Simulation summary

compound	symmetry	functional	result
LuLaF6	No. 1	r2SCAN	volume of the unit cell 297.1 Å³; number of formula units Z 3
InAuCe	No. 189	r2SCAN	unit-cell volume (Z = 3) 223.0 Å³
Fe3Mn3Si2	No. 187	PBEsol	volume of the conventional unit cell (Z = 1) 86.68 Å³
In2LaNaI6	No. 146	optPBE-vdW	conventional cell volume (hexagonal axes) 1376 Å³; number of atoms in the cell 30
Ge6STe5	No. 12	MACE-MPA-0 (machine-learned potential)	conventional cell volume (24 atoms) 622.1 Å³; volume per atom 25.92 Å³
AuCo4Ta	No. 216	LDA	cell volume V 285.7 Å³; number of formula units Z 4; volume per atom 11.91 Å³
calcium chloride (CaCl2)	No. 225	PET-OMat-S (machine-learned potential)	volume of the unit cell 307.0 Å³; number of atoms in the cell 12
Ni3Hf4	No. 191	PBEsol	unit cell volume (Z = 1) 111.3 Å³
HgZnCd4Se6	No. 8	PBEsol	unit cell volume 652.9 Å³; number of atoms in the cell 24; volume per atom 27.20 Å³
TaTiC	No. 160	PBEsol	volume of the unit cell (hexagonal axes) 119.2 Å³; number of formula units Z 3
TlAgZrCl6	P-31c	r2SCAN+rVV10	unit-cell volume 526.5 Å³; number of formula units Z 2
Pb2BeMgP4	No. 82	LDA	cell volume V (16 atoms) 360.6 Å³